DFT results

Hf2Si in I4/mcm, tetragonal | DFT-r2SCAN | softest optical mode frequency at q = 0 (negative if unstable): 109.1 cm^-1
ZnMn2F6 in P42/mnm, at 300 K | r²SCAN+U | median MFP of heat-carrying phonons: 13 nm | median group speed of heat-conducting phonon modes: 2.6 km/s | median phonon lifetime (heat-carrying modes): 4.3 ps
In2Al5GaTe4S4 in Cm, +2.4% biaxial strain in the (100) plane | B3LYP | theoretical lowest direct bandgap: 1.267 eV
ScTe2 in C2/m, monoclinic | r²SCAN+rVV10 | real permittivity ε′ at 633 nm: 16 | imaginary part of the relative permittivity at 633 nm: 15
MgHfMoO6 in P42nm, tetragonal | DFT-HSE06 | ε_inf: 4.89 | refractive index: 2.21 | double refraction: 0.070 | reflectance in the transparent region below the gap: 0.142 | high-frequency polarizability α∞: 13.9 Å³ per formula unit
NiC4N6 in P42/mnm, tetragonal | DFT-r2SCAN | relative change in magnetic moment per unit volumetric strain, (dM/M)/(dV/V): 0.00 | inverse volume compressibility: 26.5 GPa
Ti6Mn5Au in Immm, orthorhombic | DFT-r2SCAN | theoretical band-gap energy (incl. SOC): 0.00 eV
NiCoP4O12 in C2/c, monoclinic, absolute temperature 600 K | r²SCAN+U | upper cut-off frequency enclosing 50% of the integrated spectral thermal conductivity κ(ω): 75 cm^-1 | upper cut-off frequency enclosing 90% of the integrated spectral thermal conductivity κ(ω): 505 cm^-1